Simulation summary

Q: What does PET-OMAD-S (machine-learned potential) give for Al₃BP₄ (Cm)?
A: The bulk elastic modulus is 93 GPa.

Q: What does r²SCAN+rVV10 give for Sr₂Ni₂Si₅Ge (Amm2) (under 4 GPa pressure)?
A: The DOS within ~0.2 eV of EF is 0.279 states/eV per atom.

Q: What does r2SCAN give for Y₂Ag₃SbSe₆ (C2/m)?
A: The splitting of the top two valence bands is 0.68 eV.

Task: estimate the r2SCAN result for α-TbB₃O₆.
Answer: electron Fröhlich coupling constant 5.35, polaron binding energy E_pol (electron) 413 meV, valence-band Fröhlich constant 4.60, polaron binding energy Ep (holes) 349 meV and average LO phonon energy 71 meV

Q: What does r²SCAN+U give for BaPuV₂O₈ (C2/m)?
A: The net magnetic moment μ is 0.3 μB/atom.

Q: What does r²SCAN+rVV10 give for RbCrSnS₄ (Pm)?
A: The E_hull is 0.0 meV per atom, the E_coh is 3.92 eV per atom, the ρ_calc is 3.60 g cm⁻³ and the energy of formation including the spin-orbit interaction is -1.007 eV per atom.

Task: estimate the r²SCAN+rVV10 result for Mg₃MnTe₄ (Pmn2₁).
Answer: net magnetic moment μ 0.0 μB/atom

Task: estimate the r2SCAN result for LiC₂O₂ (C2/m).
Answer: average Bader volume of Li 3.2 Å3, average Bader volume of C 7.0 Å3 and average Bader volume of O 18.8 Å3